N_Ge in hexagonal SiGe (P-6m2) (+0.8% (0001) epitaxial strain, dopant fraction 1/18) was studied in LDA (remark: doubtful: it includes the strain energy of another functional's geometry), where its ΔE_sub equals 1.46 eV.
rhombohedral Ga2PAs (R-3m) (at the lattice parameters of Al2PAs) was studied in LDA, where its DOS near E_F (about ±0.2 eV) equals 0.453 states/eV per atom and its mean Fermi speed equals 8.516 10⁵ m/s.
Within HSE06, SrCaTi2O6 (Cmcm) is found to have a computed band-gap energy of 3.60 eV.
Within PBEsol, tetragonal HfVNbN3 (I4mm) is found to have a volume per atom of 10.4 Å³/atom.